Simulation summary

Task: estimate the DFT-r2SCAN result for NiRhPt (Cmcm).
Answer: colour parameter L* 88, color coordinate a* 0.00, CIELAB yellow-blue coordinate b* 2 and CIELAB chroma 2

Task: estimate the DFT-r2SCAN result for Ba2GdO4 (I4/mmm).
Answer: colour parameter L* 57, color coordinate a* 1, CIELAB yellow-blue coordinate b* 55 and CIELAB chroma 55